Calculated properties

formula, symmetry, functional, "volume of the unit cell (hexagonal axes, Z = 3) [Å³]"
rhombohedral MgY2GeO6, "R-3, rhombohedral", DFT-r2SCAN, 328.0